Computed values

formula	space group	functional	remark	result
CoPt	P63/mmc, no. 194	r²SCAN	-	unit cell volume 53.72 Å³; number of atoms in the cell 4; volume per atom 13.43 Å³
Au9Ge2O8(NO3)	P1, no. 1	r²SCAN	-	unit cell volume 353.3 Å³; number of atoms in the cell 23; volume per atom 15.36 Å³
Li2ZrCoCu2Al3	Amm2, no. 38	HISS+SOC	-	unit cell volume 263.5 Å³; number of formula units Z 2; volume per atom 14.64 Å³
MnPd5	P-62m, no. 189	r2SCAN+rVV10	not the ground state	unit cell volume (Z = 1) 88.51 Å³